First-principles data

VS3 (space group P21/m, No. 11); r²SCAN+rVV10; E_above_hull 23 meV/atom; cohesive energy per atom 4.33 eV atom⁻¹; calculated density 3.43 g cm⁻³
CaAg2GeSe4 (space group I222); r²SCAN+rVV10; E_above_hull 45 meV/atom; cohesive energy per atom 3.64 eV atom⁻¹; calculated density 5.49 g cm⁻³
C7H8Cl3N4ORe (space group P-1, No. 2); r²SCAN+rVV10; E_above_hull 279 meV/atom; cohesive energy per atom 4.68 eV atom⁻¹; calculated density 2.68 g cm⁻³; ΔEf with SOC -0.239 eV atom⁻¹
Zn7V3O12(SO4)(OH)3 (space group P63mc, No. 186); r2SCAN; E_above_hull 0.0 meV/atom; cohesive energy per atom 4.54 eV atom⁻¹; calculated density 4.34 g cm⁻³
SrGdF5 (space group C2/c); r2SCAN; E_above_hull 11 meV/atom; cohesive energy per atom 5.79 eV atom⁻¹; calculated density 5.76 g cm⁻³
Cs2Pb2Cl5F (space group Amm2, No. 38); r²SCAN+rVV10; E_above_hull 35 meV/atom; cohesive energy per atom 3.50 eV atom⁻¹; calculated density 4.57 g cm⁻³; ΔEf with SOC -1.917 eV atom⁻¹
BiMgF6 (space group P-31c, No. 163); r2SCAN; E_above_hull 74 meV/atom; cohesive energy per atom 3.92 eV atom⁻¹; calculated density 5.17 g cm⁻³; ΔEf with SOC -2.689 eV atom⁻¹
Rb2La2TiS6 (space group C2/m); r²SCAN+rVV10; E_above_hull 106 meV/atom; cohesive energy per atom 4.97 eV atom⁻¹; calculated density 3.52 g cm⁻³
LiSr2La2RuO8 (space group Imm2); r2SCAN; E_above_hull 23 meV/atom; cohesive energy per atom 5.79 eV atom⁻¹; calculated density 6.05 g cm⁻³
TlCu(SO4)2 (space group P-3, No. 147); r2SCAN; E_above_hull 44 meV/atom; cohesive energy per atom 4.11 eV atom⁻¹; calculated density 4.67 g cm⁻³; ΔEf with SOC -1.207 eV atom⁻¹
GdCrOS2 (space group C2/m, No. 12); r2SCAN; E_above_hull 1 meV/atom; cohesive energy per atom 5.48 eV atom⁻¹; calculated density 5.94 g cm⁻³
YCu3Te3 (space group Pnnm); r2SCAN; E_above_hull 15 meV/atom; cohesive energy per atom 3.87 eV atom⁻¹; calculated density 6.52 g cm⁻³; ΔEf with SOC -0.630 eV atom⁻¹; vs lab value: YCu3Te3 (trigonal, P-3): density = 6.4 g/cm³ (pycnometric)
TaSbO4 (space group P-1, No. 2); r2SCAN; E_above_hull 46 meV/atom; cohesive energy per atom 6.02 eV atom⁻¹; calculated density 7.32 g cm⁻³; ΔEf with SOC -2.367 eV atom⁻¹; vs lab value: TaSbO4 (stibiotantalite, Pna21): density = 7.5 g/cm³ (single crystal, specific gravity)
Tl6TeO12 (space group R-3, No. 148); r2SCAN; E_above_hull 0.0 meV/atom; cohesive energy per atom 3.46 eV atom⁻¹; calculated density 9.91 g cm⁻³; ΔEf with SOC -0.851 eV atom⁻¹
NaBi(IO3)4 (space group Cc, No. 9); r²SCAN+rVV10; E_above_hull 0.0 meV/atom; cohesive energy per atom 3.13 eV atom⁻¹; calculated density 5.62 g cm⁻³; ΔEf with SOC -0.661 eV atom⁻¹
CsLi2Cd2F7 (space group Imm2, No. 44); r2SCAN; E_above_hull 80 meV/atom; cohesive energy per atom 3.75 eV atom⁻¹; calculated density 4.86 g cm⁻³
PtIn6Ga2O8 (space group Fm-3m, No. 225); r2SCAN; E_above_hull 0.0 meV/atom; cohesive energy per atom 4.52 eV atom⁻¹; calculated density 7.58 g cm⁻³; ΔEf with SOC -1.670 eV atom⁻¹
AcMgAgP2 (space group P3m1, No. 156); r2SCAN; E_above_hull 0.0 meV/atom; cohesive energy per atom 3.98 eV atom⁻¹; calculated density 5.96 g cm⁻³; ΔEf with SOC -1.004 eV atom⁻¹
BaPbIn2Br6 (space group R3, No. 146); r²SCAN+rVV10; E_above_hull 91 meV/atom; cohesive energy per atom 3.24 eV atom⁻¹; calculated density 5.01 g cm⁻³; ΔEf with SOC -1.260 eV atom⁻¹
Rb4AsH (space group C2/c, No. 15); r²SCAN+rVV10; E_above_hull 56 meV/atom; cohesive energy per atom 1.77 eV atom⁻¹; calculated density 2.78 g cm⁻³
ZnNiVO4 (space group Imma, No. 74); r²SCAN+U; E_above_hull 0.0 meV/atom; calculated density 5.46 g cm⁻³
Na2LaSbS4 (space group Imma, No. 74); r2SCAN; E_above_hull 35 meV/atom; cohesive energy per atom 3.99 eV atom⁻¹; calculated density 3.73 g cm⁻³; ΔEf with SOC -1.431 eV atom⁻¹
K2AgZnBr5 (space group Cmc21, No. 36); r²SCAN+rVV10; E_above_hull 24 meV/atom; cohesive energy per atom 2.88 eV atom⁻¹; calculated density 4.14 g cm⁻³
CdGa2O4 spinel; r2SCAN; E_above_hull 0.0 meV/atom; cohesive energy per atom 4.45 eV atom⁻¹; calculated density 6.57 g cm⁻³; vs lab value: density = 6.62 g/cm³ (spinel, X-ray density)